Calculated properties

Calculations on SrLaAg2Sn2 intermetallic (space group P-3m1) with r2SCAN yield a unit-cell volume (Z = 1) of 166.6 Å³.
With vdW-DF3-opt1, we obtain for bismuth diselenide (BiSe2) (space group Ibam) a unit-cell volume (24 atoms) of 667.5 Å³ and a volume per atom of 27.81 Å³.
With PBEsol, we obtain for francium potassium indium chloride (Fr2KInCl6) (space group Fm-3m) a unit-cell volume (40 atoms) of 1305 Å³ and a volume per atom of 32.63 Å³.
With r2SCAN+rVV10, we obtain for CsFeSe2 (space group C2/c) a unit-cell volume (16 atoms) of 508.3 Å³ and a volume per atom of 31.77 Å³.
With r2SCAN, we obtain for InGa2Al3N6 (space group Cm) a unit-cell volume (24 atoms) of 276.5 Å³.
With PBE, we obtain for InGa3N4 (space group P3m1) a unit-cell volume of 102.4 Å³, a number of formula units Z of 1 and a volume per atom of 12.79 Å³.
Calculations on scandium indium phosphide (Sc2InP) (space group R-3m) with r2SCAN yield a unit-cell volume (hexagonal axes, 12 atoms) of 263.3 Å³.
With PBEsol, we obtain for BaCd2In2 intermetallic (space group I4/mmm) a unit-cell volume (10 atoms) of 278.4 Å³ and a volume per atom of 27.84 Å³.